Simulation summary

| formula | symmetry | functional | result |
|---|---|---|---|
| HfTiNbCu | P4mm | r²SCAN | unit-cell volume (Z = 1) 68.33 Å³ |
| Rh3In4 | R-3m | r²SCAN | unit-cell volume (hexagonal axes, Z = 3) 384.3 Å³ |
| Sc2MoO6 | I-42m | r²SCAN | unit-cell volume (Z = 2) 219.7 Å³ |
| Mg$_{4}$ZrAu$_{5}$ | P4/mmm | r²SCAN | unit-cell volume (Z = 1) 179.6 Å³ |